Calculated properties

1. orthorhombic Pt3Si(010) surface: GGA-PBEsol γ_surf 1.88 J/m²
2. SrTiNiAs2 (I-4m2): PBEsol+DMFT calculated E_gap 0.00 eV
3. Mn2TaAl (P4/mmm): r²SCAN Mn 3d partial density of states at the Fermi level per eV per Mn atom 0.42, Ta 5d partial density of states at the Fermi level per eV per Ta atom 0.42, Al 3p partial density of states at the Fermi level per eV per Al atom 0.16
4. tetragonal TaBO4(112) surface (I41/amd): r²SCAN γ_surf 1.10 J/m²